Simulation summary

PBEsol predicts that Sc3GaAl2N6 (P3m1) has a unit-cell volume of 298.5 Å³, a number of formula units Z of 2 and a volume per atom of 12.44 Å³.